Computed values

Calculations on YTaO₄ (yttrium tantalate) in P4̄m2 with DFT (PBE) yield a unit cell volume (6 atoms) of 69.46 Å³ and a volume per atom of 11.58 Å³.